Calculated properties

Within r2SCAN+rVV10, L-cysteine form I (C3H7NO2S) is found to have an electrons per atom (filled shells, N 2p) of 3.9, a band centre from the valence band top (filled shells, N 2p) of -6.94 eV, an electrons per atom (filled shells, S 3p) of 4.3 and a band centre from the valence band top (filled shells, S 3p) of -2.04 eV.
Rb2HgNpCl6 in R3, No. 146 was studied in r2SCAN+U, where its electrons per atom (filled shells, Rb 4p) equals 6.0, its band centre from the valence band top (filled shells, Rb 4p) equals -9.52 eV, its electrons per atom (filled shells, Hg 5d) equals 10, its band centre from the valence band top (filled shells, Hg 5d) equals -3.74 eV, its electrons per atom (filled shells, Np 6d) equals 2.1 and its electrons per atom (filled shells, Np 5f) equals 3.8.
SmAgS2 in P43212 was studied in r²SCAN, where its electrons per atom (filled shells, Ag 4d) equals 9.8, its band centre from the valence band top (filled shells, Ag 4d) equals -3.42 eV, its electrons per atom (filled shells, Sm 5d) equals 1.8, its electrons per atom (filled shells, S 3p) equals 4.8 and its band centre from the valence band top (filled shells, S 3p) equals -2.69 eV.
Within r²SCAN, LaMg4 in Immm is found to have an electrons per atom (filled shells, La 5d) of 3.1, a band centre from the Fermi level (filled shells, La 5d) of -1.32 eV, an electrons per atom (filled shells, La 4f) of 0.1 and a band centre from the Fermi level (filled shells, La 4f) of -0.71 eV.
Within r²SCAN, MoMnP in P21/m, No. 11 is found to have an electrons per atom (filled shells, Mo 4d) of 5.5, a band centre from the Fermi level (filled shells, Mo 4d) of -3.17 eV, an electrons per atom (filled shells, Mn 3d) of 5.9, a band centre from the Fermi level (filled shells, Mn 3d) of -2.62 eV, an electrons per atom (filled shells, P 3p) of 3.6 and a band centre from the Fermi level (filled shells, P 3p) of -5.74 eV.
Within r²SCAN, La3In5O12 in Ia-3d is found to have an electrons per atom (filled shells, In 5p) of 0.7, a band centre from the valence band top (filled shells, In 5p) of -2.30 eV, an electrons per atom (filled shells, O 2p) of 4.9 and a band centre from the valence band top (filled shells, O 2p) of -1.42 eV.
Within r2SCAN+rVV10, Rb2AuHCl6 in I4/mmm, No. 139 is found to have an electrons per atom (filled shells, Rb 4p) of 6.0, a band centre from the valence band top (filled shells, Rb 4p) of -9.02 eV, an electrons per atom (filled shells, Au 5d) of 9.0, a band centre from the valence band top (filled shells, Au 5d) of -3.75 eV, an electrons per atom (filled shells, H 1s) of 0.5 and a band centre from the valence band top (filled shells, H 1s) of -4.84 eV.
Within r²SCAN, TiTaNiPt in P4mm, No. 99 is found to have an electrons per atom (filled shells, Pt 5d) of 8.9 and a band centre from the Fermi level (filled shells, Pt 5d) of -3.79 eV.
CsTlSiTe3 in C2/m, No. 12 was studied in r2SCAN+rVV10, where its electrons per atom (filled shells, Te 5s) equals 1.8, its band centre from the valence band top (filled shells, Te 5s) equals -10.14 eV, its electrons per atom (filled shells, Te 5p) equals 4.5 and its band centre from the valence band top (filled shells, Te 5p) equals -1.53 eV.
Ba2ScInTe5 in Cmc21, No. 36 was studied in r2SCAN+rVV10, where its electrons per atom (filled shells, In 5p) equals 1.8, its electrons per atom (filled shells, Te 5s) equals 1.8, its band centre from the valence band top (filled shells, Te 5s) equals -10.29 eV, its electrons per atom (filled shells, Te 5p) equals 4.9 and its band centre from the valence band top (filled shells, Te 5p) equals -1.82 eV.
Within r2SCAN+rVV10, C4H8CdO6 in P21/c is found to have an electrons per atom (filled shells, O 2p) of 4.9 and a band centre from the valence band top (filled shells, O 2p) of -3.17 eV.
AgBiZrS4 in Imma, No. 74 was studied in r²SCAN, where its electrons per atom (filled shells, Ag 4d) equals 9.8, its band centre from the valence band top (filled shells, Ag 4d) equals -3.08 eV, its electrons per atom (filled shells, Bi 6s) equals 2.0, its band centre from the valence band top (filled shells, Bi 6s) equals -10.03 eV, its electrons per atom (filled shells, Bi 6p) equals 2.1 and its electrons per atom (filled shells, Zr 4d) equals 2.5.
Pd8SiSb2 in C2/m, No. 12 was studied in r²SCAN, where its electrons per atom (filled shells, Pd 4d) equals 9.4, its band centre from the Fermi level (filled shells, Pd 4d) equals -3.14 eV, its electrons per atom (filled shells, Si 3p) equals 2.7, its band centre from the Fermi level (filled shells, Si 3p) equals -4.37 eV, its electrons per atom (filled shells, Sb 5s) equals 1.5 and its band centre from the Fermi level (filled shells, Sb 5s) equals -10.42 eV.
LaTcRhSi2 in I-4m2, No. 119 was studied in r²SCAN, where its electrons per atom (filled shells, La 5d) equals 2.1, its band centre from the Fermi level (filled shells, La 5d) equals -2.83 eV, its electrons per atom (filled shells, La 4f) equals 0.2, its band centre from the Fermi level (filled shells, La 4f) equals -2.05 eV, its electrons per atom (filled shells, Tc 4d) equals 6.4 and its band centre from the Fermi level (filled shells, Tc 4d) equals -2.12 eV.
Within r²SCAN, Eu6TeO12 in R-3, No. 148 is found to have an electrons per atom (filled shells, Eu 5d) of 1.1, a band centre from the valence band top (filled shells, Eu 5d) of -3.09 eV, an electrons per atom (filled shells, Eu 4f) of 6.2, a band centre from the valence band top (filled shells, Eu 4f) of -0.98 eV, an electrons per atom (filled shells, Te 5s) of 0.7 and a band centre from the valence band top (filled shells, Te 5s) of -9.88 eV.
La2NiGa3 in Cm, No. 8 was studied in r²SCAN, where its electrons per atom (filled shells, La 5d) equals 2.2, its band centre from the Fermi level (filled shells, La 5d) equals -2.19 eV, its electrons per atom (filled shells, La 4f) equals 0.2, its band centre from the Fermi level (filled shells, La 4f) equals -1.31 eV, its electrons per atom (filled shells, Ni 3d) equals 8.8 and its band centre from the Fermi level (filled shells, Ni 3d) equals -1.44 eV.
Within r2SCAN+rVV10, PtSnS4 in P2/m is found to have an electrons per atom (filled shells, Pt 5d) of 8.2, a band centre from the valence band top (filled shells, Pt 5d) of -4.05 eV, an electrons per atom (filled shells, Sn 5s) of 1.2, a band centre from the valence band top (filled shells, Sn 5s) of -7.83 eV, an electrons per atom (filled shells, Sn 5p) of 2.0 and an electrons per atom (filled shells, S 3p) of 4.5.
Ca3LaAu2 in Pmc21, No. 26 was studied in r²SCAN, where its electrons per atom (filled shells, La 5d) equals 2.5, its band centre from the Fermi level (filled shells, La 5d) equals -1.67 eV, its electrons per atom (filled shells, La 4f) equals 0.1, its band centre from the Fermi level (filled shells, La 4f) equals -2.06 eV, its electrons per atom (filled shells, Au 5d) equals 9.7 and its band centre from the Fermi level (filled shells, Au 5d) equals -4.98 eV.
Within r2SCAN+rVV10, C17H16O3 in P21, No. 4 is found to have an electrons per atom (filled shells, C 2p) of 2.8, a band centre from the valence band top (filled shells, C 2p) of -4.80 eV, an electrons per atom (filled shells, H 1s) of 0.7, a band centre from the valence band top (filled shells, H 1s) of -5.48 eV, an electrons per atom (filled shells, O 2p) of 4.3 and a band centre from the valence band top (filled shells, O 2p) of -3.81 eV.
Within r²SCAN, LiBiZnF6 in P-31c is found to have an electrons per atom (filled shells, F 2p) of 5.7 and a band centre from the valence band top (filled shells, F 2p) of -3.11 eV.
Within r²SCAN, CeNdN2 in R-3m, No. 166 is found to have an electrons per atom (filled shells, N 2p) of 4.0 and a band centre from the Fermi level (filled shells, N 2p) of -2.75 eV.
EuIn in P4/mmm, No. 123 was studied in r²SCAN, where its electrons per atom (filled shells, Eu 5d) equals 1.6, its band centre from the Fermi level (filled shells, Eu 5d) equals -2.37 eV, its electrons per atom (filled shells, Eu 4f) equals 6.8, its band centre from the Fermi level (filled shells, Eu 4f) equals -0.46 eV, its electrons per atom (filled shells, In 5s) equals 1.2 and its band centre from the Fermi level (filled shells, In 5s) equals -5.39 eV.
Within r²SCAN, Rh4AuGa3 in P4/mmm, No. 123 is found to have an electrons per atom (filled shells, Ga 4p) of 2.0 and a band centre from the Fermi level (filled shells, Ga 4p) of -4.24 eV.
Within r2SCAN+rVV10, Ag2TeSe2 in C2/m is found to have an electrons per atom (filled shells, Se 4p) of 4.6 and a band centre from the Fermi level (filled shells, Se 4p) of -3.60 eV.
C12H6Cl2N4O5 in P-1, No. 2 was studied in r2SCAN+rVV10, where its electrons per atom (filled shells, C 2p) equals 2.7, its band centre from the valence band top (filled shells, C 2p) equals -4.88 eV, its electrons per atom (filled shells, H 1s) equals 0.7, its band centre from the valence band top (filled shells, H 1s) equals -5.68 eV, its electrons per atom (filled shells, O 2p) equals 4.4 and its band centre from the valence band top (filled shells, O 2p) equals -3.47 eV.
Sr3Ga2 in C2/c, No. 15 was studied in r²SCAN, where its electrons per atom (filled shells, Ga 4s) equals 1.5, its band centre from the Fermi level (filled shells, Ga 4s) equals -5.71 eV, its electrons per atom (filled shells, Ga 4p) equals 3.1 and its band centre from the Fermi level (filled shells, Ga 4p) equals -1.17 eV.
C9H6CoN6O2 in C2/m, No. 12 was studied in r2SCAN+rVV10, where its electrons per atom (filled shells, Co 3d) equals 7.2, its band centre from the valence band top (filled shells, Co 3d) equals -1.94 eV, its electrons per atom (filled shells, C 2p) equals 2.5, its band centre from the valence band top (filled shells, C 2p) equals -6.20 eV, its electrons per atom (filled shells, O 2p) equals 4.8 and its band centre from the valence band top (filled shells, O 2p) equals -4.42 eV.
Within r²SCAN, Ba3In9Sn2 in Immm, No. 71 is found to have an electrons per atom (filled shells, Ba 5p) of 5.9, a band centre from the Fermi level (filled shells, Ba 5p) of -14.06 eV, an electrons per atom (filled shells, In 5s) of 1.3, a band centre from the Fermi level (filled shells, In 5s) of -5.34 eV, an electrons per atom (filled shells, In 5p) of 2.2 and a band centre from the Fermi level (filled shells, In 5p) of -2.80 eV.
Within r²SCAN, filled skutterudite LaOs4As12 is found to have an electrons per atom (filled shells, La 5d) of 2.0, an electrons per atom (filled shells, La 4f) of 0.3, a band centre from the Fermi level (filled shells, La 4f) of -1.29 eV, an electrons per atom (filled shells, Os 5d) of 7.1, a band centre from the Fermi level (filled shells, Os 5d) of -2.10 eV and an electrons per atom (filled shells, As 4s) of 1.6.
Within r²SCAN, FePd4ZnGa2 in P4/mmm, No. 123 is found to have an electrons per atom (filled shells, Fe 3d) of 6.5, a band centre from the Fermi level (filled shells, Fe 3d) of -3.47 eV, an electrons per atom (filled shells, Pd 4d) of 9.4, a band centre from the Fermi level (filled shells, Pd 4d) of -3.71 eV, an electrons per atom (filled shells, Zn 3d) of 10 and a band centre from the Fermi level (filled shells, Zn 3d) of -7.77 eV.
Within r²SCAN, Nb6W5Fe in Immm, No. 71 is found to have an electrons per atom (filled shells, Nb 4d) of 4.3, a band centre from the Fermi level (filled shells, Nb 4d) of -2.25 eV, an electrons per atom (filled shells, W 5d) of 5.0, a band centre from the Fermi level (filled shells, W 5d) of -2.11 eV, an electrons per atom (filled shells, Fe 3d) of 6.7 and a band centre from the Fermi level (filled shells, Fe 3d) of -2.14 eV.
URh3B in Pm-3m was studied in r²SCAN, where its electrons per atom (filled shells, U 6d) equals 2.5, its band centre from the Fermi level (filled shells, U 6d) equals -3.42 eV, its electrons per atom (filled shells, U 5f) equals 2.9, its band centre from the Fermi level (filled shells, U 5f) equals -0.99 eV, its electrons per atom (filled shells, Rh 4d) equals 8.2 and its band centre from the Fermi level (filled shells, Rh 4d) equals -3.03 eV.